{"formula": "Li16Na2Sb", "sg": "P-3m1", "xc": "r²SCAN", "total magnetic moment per atom [μB/atom]": 0.0}
{"formula": "YPt5", "sg": "P6/mmm", "xc": "revPBE", "D(E) averaged from about 0.2 eV below to about 0.2 eV above E_F [states/eV per atom]": 0.759}
{"formula": "K2S (dipotassium monosulfide)", "sg": "Fm-3m", "xc": "GGA-PBE", "total magnetic moment per atom [μB/atom]": 0.0}
{"formula": "Ga3Cr2Zr3", "sg": "P63/mcm", "xc": "GGA-PBEsol", "volume [Å³ per atom]": 17}
{"formula": "CaLiP", "sg": "Pnma", "xc": "r²SCAN", "total magnetic moment per atom [μB/atom]": 0.0}
{"formula": "Ti2Ca3ON4", "sg": "Immm", "xc": "an independent-particle absorption spectrum (r2SCAN+rVV10, shifted to HSE06's gap)", "birefringence at 589 nm": 0.152, "index of refraction at 589 nm": 2.71, "theoretical energy of the absorption threshold above the fundamental gap [eV]": 0.01}
{"formula": "smithsonite (zinc(II) carbonate)", "xc": "GGA-PBEsol", "elastic constant C33 [GPa]": 156.2, "elastic constant C44 [GPa]": 43.39, "highest Γ-point phonon frequency of the simulation cell [cm-1]": 1404, "Poisson's ratio (Hill)": 0.316, "polycrystalline P-wave velocity [km s⁻¹]": 6.782, "speed of sound (shear waves, polycrystal) [km s⁻¹]": 3.522}
{"formula": "WV", "sg": "P4/nmm", "xc": "r²SCAN", "enthalpy of formation [eV/atom]": -0.1}
{"formula": "Cd2Hg2MgTe5", "sg": "I-4m2", "xc": "HSE", "theoretical smallest valence-to-conduction band separation at the same k-point [eV]": 0.99}
{"formula": "LiLaBi2", "sg": "P4/nmm", "xc": "r²SCAN", "D_calc [g cm⁻³]": 8.18, "decomposition energy ΔE_d (compound minus competing phases) [meV/atom]": -13, "N(E_F) [per eV per atom]": 0.30}
{"formula": "CuC4N3", "sg": "Ima2", "xc": "r2SCAN+rVV10", "enthalpy of formation [eV/atom]": 0.4}
{"formula": "rock-salt titanium(III) nitride", "sg": "Fm-3m", "case": "under 1.5 GPa pressure", "xc": "GGA-PBEsol", "theoretical electronic band gap [eV]": 0.0, "expt.": "TiN (rock-salt (B1), Fm-3m) at ambient pressure: band gap = 0 eV (a metal, no gap)"}